Simulation summary

At the r²SCAN with independent particles and HSE06's gap, where absorption reaches 1 per μm level, 2H-tungsten telluride (remark: by direct transitions alone, 0.26 eV above the indirect gap) shows a photon energy at which absorption reaches 1 per μm of 1.41 eV.